Task: estimate the r2SCAN+rVV10 result for Ba2Sr5Bi3O2 (No. 139).
Answer: Drude plasma frequency 1.58 eV, √⟨v_F²⟩ 2.88 ×10⁵ m/s, ρ_0λ product 65.4 ×10⁻¹⁶ Ω m², smallest principal plasma frequency 0.66 eV, largest intraband plasma frequency 1.88 eV and best-axis ρλ 46.8 ×10⁻¹⁶ Ω m²

Q: What does DFT-r2SCAN give for Sr2MgZn3Sn4 (No. 115)?
A: The Drude plasma frequency is 4.58 eV, the √⟨v_F²⟩ is 10.1 ×10⁵ m/s, the ρ_0λ product is 26.5 ×10⁻¹⁶ Ω m², the smallest principal plasma frequency is 1.34 eV, the largest intraband plasma frequency is 5.52 eV and the best-axis ρλ is 18.7 ×10⁻¹⁶ Ω m².